| formula | space group | system | functional | remark | result |
|---|---|---|---|---|---|
| ZnxMg1−xV2O4 (x = 0.125) | I4_1/a | statistically disordered mixed crystal | r2SCAN+U | - | mean nearest neighbour distances (Zn–O) 1.97 Å; mean nearest neighbour distances (Mg–O) 1.97 Å |
| Zn4AuIr2 | Cmmm | - | r2SCAN meta-GGA | - | electrons per atom (filled shells, Ir 5d) 8.6; band centre from the Fermi level (filled shells, Ir 5d) -2.47 eV; electrons per atom (filled shells, Au 5d) 9.8; band centre from the Fermi level (filled shells, Au 5d) -5.21 eV; electrons per atom (filled shells, Zn 3d) 10; band centre from the Fermi level (filled shells, Zn 3d) -7.20 eV |
| barium squarate | I4/mcm | - | r2SCAN meta-GGA | - | electronic permittivity by r2SCAN 3.16 |
| P2TeO7 | P-1 | - | r2SCAN+rVV10 | - | mean phonon frequency (P) 636 cm-1; mean phonon frequency (Te) 169 cm-1; mean phonon frequency (O) 508 cm-1 |
| NaTiO5As | P2_1/c | - | r2SCAN meta-GGA | - | electron Frohlich coupling 3.34; electron polaron binding 271 meV; mean longitudinal polar phonon 78 meV |
| Mo5Si2 | P2 | - | r2SCAN meta-GGA | - | net magnetic moment 0.00 μB/atom |
| Pt5Ta | C2/m | - | rVV10 | - | volume 16.4 Å³/atom |
| Pt2Co4TaTi | Pmm2 | - | PET-OMat-S (machine-learned potential) | - | bulk modulus 204 GPa |
| Cu7ZnSi2 | I4/mmm | - | r2SCAN meta-GGA | - | nearest neighbours (Cu–Si) 2.34 Å; nearest neighbours (Cu–Cu) 2.52 Å; nearest neighbours (Cu–Zn) 2.52 Å |
| Al2BiSe4 | P4/nnc | - | HSE06 hybrid DFT | - | electronic permittivity 6.93; refractive index 2.63; birefringence 0.167; reflectance below the gap 0.202; electronic polarisability 30.0 Å³ per formula unit |
| HfZrO4 | Pc | W on Hf's site next to a vacancy of O, an ordered alloy | HSE06 hybrid DFT | some electrons of W_Hf–v_O(-3) may be the host's own | net spin moment (charge -3) 1 μB |
| Ti6CN3 | P21/m | (100) surface, 8.0 Å film | r2SCAN+rVV10 | - | work function 3.37 eV |
| La6SeBr8 | R-3 | - | r2SCAN+rVV10 | - | width of hyperbolic range 1.05 eV; mean interband ε2 from 800 to 2500 nm 5.7 |
| Nb3BaS6 | P6_3/mcm | - | r2SCAN meta-GGA | - | field gradient Vzz (Ba) -15.6 ×10²¹ V/m²; field gradient's asymmetry (Ba) 0.00; quadrupole coupling size (Ba) 88.8 MHz; highest NQR line (Ba) 44.4 MHz; field gradient Vzz (S) -2.43 ×10²¹ V/m²; field gradient's asymmetry (S) 0.25 |
| Pt3Ti5 | P4/mmm | - | r2SCAN meta-GGA | - | formation energy -0.78 eV/atom |
| Zr4AsP3 | R-3m | - | r2SCAN meta-GGA | - | colour CIELAB (L*) 70; colour CIELAB (a*) 3; colour CIELAB (b*) 0.00; colour CIELAB (C*) 3 |